Computed values

Crystal, Space group, Functional, Result
TaNiAl, "Imma, no. 74", PET-OMat-S (machine-learned potential), volume of the conventional unit cell 168.7 Å³; number of formula units Z 4; volume per atom 14.05 Å³
BiTe (bismuth monotelluride), "R-3m, no. 166", vdW-DF-cx, cell volume V (hexagonal axes) 198.1 Å³; number of atoms in the cell 6